CrBa2F6 (#14) by r²SCAN+U -> Bader volume averaged over Ba sites 24.0 Å³, Bader volume averaged over Cr sites 10.3 Å³, Bader volume averaged over F sites 16.2 Å³
ordered Sr0.5Ca1.5NBr (#6) by r²SCAN -> Bader volume averaged over Sr sites 18.2 Å³, Bader volume averaged over Ca sites 13.7 Å³, Bader volume averaged over N sites 22.2 Å³, Bader volume averaged over Br sites 34.0 Å³
Al3TiSc2 (#194) by r²SCAN -> Bader volume averaged over Sc sites 13.1 Å³, Bader volume averaged over Ti sites 15.8 Å³, Bader volume averaged over Al sites 23.7 Å³
Ir3LuBa4O12 (#166) by r²SCAN -> Bader volume averaged over Ba sites 22.7 Å³, Bader volume averaged over Lu sites 11.1 Å³, Bader volume averaged over Ir sites 11.4 Å³, Bader volume averaged over O sites 12.7 Å³
PdNaRbF6 (#149) by r²SCAN -> Bader volume averaged over Rb sites 27.2 Å³, Bader volume averaged over Na sites 8.4 Å³, Bader volume averaged over Pd sites 10.4 Å³, Bader volume averaged over F sites 16.8 Å³
MgB12H12 (magnesium closo-dodecaborate) (#9) by r²SCAN+rVV10 -> Bader volume averaged over Mg sites 6.1 Å³, Bader volume averaged over B sites 6.6 Å³, Bader volume averaged over H sites 9.9 Å³
Cu2NpLiP2 (#164) by r²SCAN -> Bader volume averaged over Li sites 3.1 Å³, Bader volume averaged over Np sites 20.4 Å³, Bader volume averaged over Cu sites 13.4 Å³, Bader volume averaged over P sites 20.7 Å³
Mn3N4 (#62) by r²SCAN -> Bader volume averaged over Mn sites 7.6 Å³, Bader volume averaged over N sites 11.0 Å³
NiPS3 (nickel thiophosphate) (#12) by r²SCAN+rVV10 -> Bader volume averaged over Ni sites 10.5 Å³, Bader volume averaged over P sites 10.9 Å³, Bader volume averaged over S sites 23.7 Å³
Ag6InAl2 (C2/c) by r²SCAN -> Bader volume averaged over Ag sites 19.2 Å³, Bader volume averaged over In sites 18.9 Å³, Bader volume averaged over Al sites 11.4 Å³
CrCoGeO6 (#102) by r²SCAN+U -> Bader volume averaged over Co sites 6.9 Å³, Bader volume averaged over Cr sites 6.5 Å³, Bader volume averaged over Ge sites 6.0 Å³, Bader volume averaged over O sites 10.4 Å³
Pu3RbI8 (#166) by r²SCAN+rVV10 -> Bader volume averaged over Rb sites 27.5 Å³, Bader volume averaged over Pu sites 25.4 Å³, Bader volume averaged over I sites 53.2 Å³
BaAg5In2 (Immm) by r²SCAN -> Bader volume averaged over Ba sites 28.0 Å³, Bader volume averaged over Ag sites 22.9 Å³, Bader volume averaged over In sites 24.0 Å³
PaRb2S3 (#12) by r²SCAN+rVV10 -> Bader volume averaged over Rb sites 27.9 Å³, Bader volume averaged over Pa sites 21.1 Å³, Bader volume averaged over S sites 34.5 Å³
Y6TeSe2S3 (#12) by r²SCAN -> Bader volume averaged over Y sites 16.0 Å³, Bader volume averaged over Te sites 37.7 Å³, Bader volume averaged over Se sites 32.6 Å³, Bader volume averaged over S sites 27.4 Å³
tvalchrelidzeite (Hg3SbAsS3) by r²SCAN+rVV10 -> Bader volume averaged over Hg sites 25.8 Å³, Bader volume averaged over Sb sites 22.9 Å³, Bader volume averaged over As sites 24.4 Å³, Bader volume averaged over S sites 25.5 Å³